First-principles data

hybrid DFT (HSE06) predicts that a Zr-on-Y substitution in yttrium vanadate [I4$_1$/amd, No. 141] (remark: further charges may be stable) has a full width at half maximum of the emission band at 300 K for hole capture at charge 0 of 0.75 eV.